At the r2SCAN+DMFT at 600 K with a fixed double counting level, Sn2Co21B6 (Fm-3m) shows a light transmittance τv (metal film, thickness 10 nm, DMFT) of 27 %, a band gap in the paramagnetic state (DMFT optics) of 0.0 eV, a DMFT optical spectral weight below 0.5 eV relative to band theory of 92 %, an optical absorption coefficient α at λ = 5000 nm (DMFT) of 32.4 per μm, a DMFT-calculated reflectivity R at λ = 5000 nm of 86 % and a solar absorptance αs of a planar surface (DMFT) of 37.8 %.